{"compound": "rhombohedral Co2CuSi2", "space_group": "R3m, No. 160", "method": "PBEsol+DMFT", "electronic heat capacity coefficient γ [mJ/(mol K²)]": 6.185}
{"compound": "Ni3Cu", "space_group": "Pmm2", "method": "PBEsol+DMFT", "electronic heat capacity coefficient γ [mJ/(mol K²)]": 67.44}
{"compound": "tetragonal TaCoGe2", "space_group": "P4/nmm, No. 129", "method": "PBEsol+DMFT", "electronic heat capacity coefficient γ [mJ/(mol K²)]": 5.276}
{"compound": "rhombohedral NbAgCo3Ni", "space_group": "R3m, No. 160", "system": "(0001) biaxial strain, ε = +1.5%", "method": "PBEsol+DMFT", "electronic heat capacity coefficient γ [mJ/(mol K²)]": 42.438}
{"compound": "MnP-type PdSi", "space_group": "Pnma, No. 62", "system": "(001) biaxial strain, ε = -3%", "method": "PBEsol+DMFT", "electronic heat capacity coefficient γ [mJ/(mol K²)]": 1.408}
{"compound": "VCr4Al", "space_group": "P4/mmm", "method": "PBEsol+DMFT", "electronic heat capacity coefficient γ [mJ/(mol K²)]": 24.090}
{"compound": "tetragonal Rh4Pt", "space_group": "I4/m, No. 87", "method": "PBEsol+DMFT", "electronic heat capacity coefficient γ [mJ/(mol K²)]": 19.320}
{"compound": "HfZrCo4", "space_group": "P-3m1", "method": "PBEsol+DMFT", "electronic heat capacity coefficient γ [mJ/(mol K²)]": 43.872}